First-principles data

TiFe₆Al₆ in #71
functional: r²SCAN
E above hull: 0.0 meV per atom
cohesive energy per atom: 4.47 eV/atom
electronic DOS g(EF): 0.36 per eV per atom
bare electronic specific heat coefficient γ: 11.0 mJ/(mol K²)
crystal density: 5.19 g/cc

glassy Zr₅₀N₄₀Ta₁₀
functional: r²SCAN
remark: a learned potential made the glass; some cells are partly ordered
phonon contribution to the entropy at 300 K: 2.92 k_B per atom
zero-point energy per atom: 53.4 meV per atom